DFT results

When KBrF2 (P63/mmc, hexagonal) is calculated with r2SCAN, the lowest optical-branch frequency at the BZ center (negative for an imaginary mode) is -26.83 1/cm, the ε∞ (isotropic average) is 2.156, the orientationally averaged refractive index in the long-wavelength limit is 1.468 and the birefringence n∥ − n⊥ relative to the optic axis is 0.222.
When TiSn2S2Se4 (P-3m1, trigonal) ((0001) in-plane biaxial strain of +1.5%) is calculated with r2SCAN+D3(BJ), the lowest optical-branch frequency at the BZ center (negative for an imaginary mode) is -92.83 1/cm.
When Ca2NH (calcium nitride hydride) (P-3m1, trigonal) is calculated with PBEsol, the lowest optical-branch frequency at the BZ center (negative for an imaginary mode) is 181.3 1/cm.
When Ag2BaGeSSe3 (P1, triclinic) is calculated with SevenNet-l3i5+D3(BJ) (machine-learned potential), the lowest optical-branch frequency at the BZ center (negative for an imaginary mode) is 25.92 1/cm.